First-principles data

r2SCAN+U gives LiPbPuO5 [No. 15] a n(Pb 6s) per atom summed over filled states of 1.8, a normalized first moment of the occupied Pb 6s projected density of states about the VBM of -5.01 eV, a n(Pb 6p) per atom summed over filled states of 0.8, a normalized first moment of the occupied Pb 6p projected density of states about the VBM of -2.78 eV, a n(Pu 6d) per atom summed over filled states of 1.7 and a normalized first moment of the occupied Pu 6d projected density of states about the VBM of -3.54 eV.
r2SCAN meta-GGA gives Au6SnBi [No. 25] a reflectivity for light of wavelength 450 nm of 66 %, a reflectivity for light of wavelength 550 nm of 67 %, a reflectivity for light of wavelength 633 nm of 68 % and a reflectivity for light of wavelength 650 nm of 69 %.
r2SCAN+rVV10 predicts that CaIr4Bi12 [No. 204] has an absorption cross section per particle volume (C_abs/V) for a small sphere immersed in water, 400 to 700 nm of 11 μm²/μm³ and an absorption cross section per particle volume (C_abs/V) for a small sphere immersed in water, 700 to 1350 nm of 2.8 μm²/μm³.
r2SCAN+rVV10 with HSE06 band edges gives Li on Sr's site in SrSn3S4 [Pm] a (0/-) level relative to the valence band maximum of 0.01 eV and a (0/-) level's depth below the conduction band minimum of 1.08 eV.
r2SCAN meta-GGA predicts that LiPrGe2 [Pnma] has an elastic modulus c11 of 72.6 GPa, an elastic modulus c12 of 40.6 GPa, an elastic modulus c13 of 32.6 GPa, an elastic modulus c22 of 151 GPa, an elastic modulus c23 of 37.0 GPa and an elastic modulus c33 of 129 GPa.
GGA-PBEsol gives a sheet of H2CoO2 (up-up-down spin configuration) a work function φ of 1.76 eV.
PET-MAD-S 1.6 (machine-learned potential) gives the (11-20) surface of Ti3VAl2N2 [P3m1] (5.9 Å film) a surface energy γ of 2.40 J m⁻².
r2SCAN+rVV10 gives CaGeN2(110) covered by BeTe(111)B, lattice match 2 a work of separation (WoS) of 1.33 J m⁻², a minimum interfacial distance of 1.55 angstrom and an interfacial dipole energy of 1.92 eV.